DFT results

| formula | space group | method | unit cell volume [Å³] | number of formula units Z |
|---|---|---|---|---|
| Ti2SSeTe2 | Pm | r2SCAN+rVV10 | 145.1 | 1 |